1. Cu$_2$SiS$_3$ [Cmc2$_1$, No. 36]: PET-OMat-S (machine-learned potential) cell volume V 427.5 Å³, number of atoms in the cell 24
2. Ta$_2$CrRh$_9$ [P$\bar{3}$m1, No. 164]: PET-OMat-S (machine-learned potential) unit cell volume (12 atoms) 172.4 Å³, volume per atom 14.37 Å³
3. PdCr2O6 [Pnnm]: r²SCAN+U unit-cell volume (Z = 2) 185.2 Å³, volume per atom 10.29 Å³
4. FeRhS$_4$ [P2$_1$/c, No. 14]: r²SCAN unit cell volume (Z = 2) 172.1 Å³, volume per atom 14.34 Å³
5. Au$_2$In$_6$Sn [P$\bar{3}$m1, No. 164]: GGA-PBEsol unit cell volume 455.7 Å³, number of atoms in the cell 18
6. SrCuC [C2/m]: r²SCAN unit cell volume 246.6 Å³, number of formula units Z 4, volume per atom 20.55 Å³
7. SO$_3$ [Pnna, No. 52]: r²SCAN cell volume V (Z = 4) 134.8 Å³
8. MgYGe [I4/mmm, No. 139]: PET-OMAD-S (machine-learned potential) unit cell volume 259.7 Å³, number of atoms in the cell 12
9. Ta$_2$CO [P4/mmm, No. 123]: SevenNet-0 (machine-learned potential) cell volume 45.77 Å³, number of atoms in the cell 4
10. Ce$_2$ThSi$_6$ [P6/mmm, No. 191]: r²SCAN cell volume V (Z = 1) 181.6 Å³
11. Na$_4$Nb$_2$SbAsO$_{12}$ [C2, No. 5]: r²SCAN volume of the unit cell (Z = 2) 528.0 Å³
12. LuCo$_2$Ni [P4/mmm, No. 123]: PET-OMat-S (machine-learned potential) unit-cell volume (Z = 1) 55.01 Å³, volume per atom 13.75 Å³
13. Mn$_6$RuPtN$_2$ [P4/mmm, No. 123]: GGA-PBE (remark: doubtful) cell volume V 116.8 Å³, number of atoms in the cell 10, volume per atom 11.68 Å³
14. HTlO$_2$ [Pa$\bar{3}$, No. 205]: LAK unit-cell volume 175.1 Å³, number of formula units Z 4
15. Ba$_4$PbO$_5$ [I4, No. 79]: r²SCAN cell volume 412.7 Å³, number of formula units Z 2
16. Cu7Ag2 [P-31m]: GGA-PBEsol unit cell volume 113.6 Å³, number of formula units Z 1
17. Ga3AlSb4 [P-43m]: PBEsol+D3(BJ) unit cell volume 225.6 Å³, number of formula units Z 1
18. ZrNb2CN2 [Imm2]: PET-OMat-S (machine-learned potential) volume of the conventional unit cell 139.3 Å³, number of formula units Z 2
19. ZrCuSi2 [P4/nmm]: HSE cell volume V (8 atoms) 123.3 Å³, volume per atom 15.42 Å³
20. tetragonal BaTiO$_3$ [P4mm, No. 99]: CHGNet 0.3.0 (machine-learned potential) unit-cell volume 67.25 Å³, number of formula units Z 1
21. PtS$_2$ [Pbca, No. 61]: SCAN+rVV10 unit-cell volume (Z = 4) 238.3 Å³, volume per atom 19.86 Å³
22. Pd$_7$Zn [Fm$\bar{3}$m, No. 225]: MS2 volume of the conventional unit cell 460.5 Å³, number of atoms in the cell 32
23. Na$_2$SeO$_4$ [Fddd, No. 70]: SevenNet-l3i5 (machine-learned potential) unit-cell volume 819.4 Å³, number of formula units Z 8
24. ordered Na$_{1.5}$Li$_{0.5}$ZnS$_2$ [Imm2, No. 44]: LDA volume of the conventional unit cell 370.7 Å³, number of atoms in the cell 20, volume per atom 18.54 Å³
25. Ir3Ru2PtSi3 [Amm2]: PET-OMat-S (machine-learned potential) conventional cell volume (Z = 2) 257.4 Å³
26. KCdSb [Pnma, No. 62]: r²SCAN+rVV10 unit cell volume 356.5 Å³, number of atoms in the cell 12
27. Au$_2$Al [Pnma, No. 62]: GGA-PBEsol unit cell volume 194.5 Å³, number of formula units Z 4
28. nevskite (BiSe) [P$\bar{3}$m1, No. 164]: LDA unit cell volume 338.8 Å³, number of formula units Z 6
29. Ho$_4$Ni$_2$InGe$_4$ [C2/m, No. 12]: r²SCAN unit cell volume 426.8 Å³, number of formula units Z 2, volume per atom 19.40 Å³
30. tetragonal LaC2 [I4/mmm]: PET-OMat-S (machine-learned potential) unit cell volume (6 atoms) 102.6 Å³, volume per atom 17.10 Å³
31. Nb2V2C3 [R-3m]: r²SCAN volume of the unit cell (hexagonal axes) 235.2 Å³, number of formula units Z 3, volume per atom 11.20 Å³
32. LaAl6 [Pm-3m]: GGA-PBEsol unit cell volume (7 atoms) 218.6 Å³, volume per atom 31.23 Å³